According to PBE, LiPb2ReO6 in No. 225 has a volume per atom of 12.8 A^3/atom. According to r2SCAN+U, scaled to measurement, thallium magnesium trichloride in No. 62 (ion: Mn2+) has an Eem(Mn²⁺) from r²SCAN+U of 1.83 eV. According to PBEsol, AlInP2 in No. 115 has a theoretical density of 3.718 g/cm³, a mean nearest-neighbour distance of 2.420 Å, an average distance from In to its 4 nearest neighbors of 2.527 Å and an average distance from Al to its 4 nearest neighbors of 2.385 Å. At the r2SCAN level, NiFeF5 in No. 12 shows a maximum on-site magnetic moment of 3.95 μ_B, a magnetic polarization J of 0.00 T and an energy of the lowest non-ferromagnetic order relative to the ferromagnetic state of -71 meV per magnetic atom.